First-principles data

BaIr2In5 in Immm by r²SCAN+rVV10+SOC => N(E) within ~0.2 eV of E_F 0.484 states/eV per atom
Ag3BiF7 in Cm by r2SCAN => m_e* (DOS) 16 m_e, effective DOS N_c (T = 300 K) 1.6e+21 cm⁻³, energy of the next same-spin conduction band above the lowest conduction band 2.99 eV, hole DOS mass m_dh 19 m_e, effective valence band density of states (300 K) 2.2e+21 cm⁻³, energy separation to the next valence band of the same spin 0.17 eV
Sr2HfGeO6 in P4/mmm by r2SCAN => formation energy from the elements -3.02 eV per atom
MgZnO2 in Cm, +0.8% (001) biaxial strain by r2SCAN => electron effective mass m* 0.29 m_e
YNiH6 in R-3m by r2SCAN => formation energy from the elements -0.28 eV per atom
K3Au3Sb2 in R-3m by r²SCAN+rVV10 with HSE06 band edges => n-type doping limit below the CBM -0.34 eV
zircon-type hafnium silicate, fluorine dopant on an oxygen site by r2SCAN (remark: the host may rearrange around F_O(-1)) => metastable transition level ε(1-/0) measured from the VBM 3.98 eV
cubic magnesium arsenide in Ia-3, hydrogen interstitial defect by HSE06 => transition level ε(1-/1+) measured from the VBM 1.13 eV, transition level ε(1-/1+) measured down from the CBM 0.92 eV
Ca2Ti3O8 in C2/m, nitrogen dopant on an oxygen site, most favourable growth environment for this defect, position 4i, (x, y, z) = (0.1, 0, 0.41) by r²SCAN with HSE06 band edges (remark: further charges may be stable) => defect formation energy at the valence band maximum (q = +3) -2.22 eV, defect formation energy at the valence band maximum (q = +1) 1.48 eV, defect formation energy at the valence band maximum (q = 0) 2.74 eV, defect formation energy at the valence band maximum (q = -1) 4.27 eV
Hf2SnSe6 in C2/m by r²SCAN+rVV10 => formation energy from the elements -1.15 eV per atom
CoNb3S6 in P6322, neutral sulfur-site vacancy, in the sulfur-rich limit by r2SCAN => formation energy E_f 3.46 eV
zirconium trisulfide in Cmcm, n-type conduction by HSE06 with spin–orbit coupling => thermopower at 300 K for a doping level of 1e+18 cm⁻³ -505 μV K⁻¹, thermopower at 300 K for a doping level of 1e+19 cm⁻³ -309 μV K⁻¹, thermopower at 300 K for a doping level of 1e+20 cm⁻³ -132 μV K⁻¹, thermopower at 300 K for a doping level of 1e+21 cm⁻³ -25 μV K⁻¹
CsRh2In2 in P4/nmm by r²SCAN+rVV10 => bulk elastic modulus 23 GPa
BiCu3O2(SeO3)2Cl in Pmmn by r²SCAN0 => calculated E_g^dir 4.77 eV
ZrGaAl2 in I4/mmm, at 10 GPa by rVV10 => mean atomic volume 16.4 Å3/atom
ScZrTa2N4 in P-3m1 by r2SCAN => modulus of rigidity 166 GPa, modulus of elasticity 420 GPa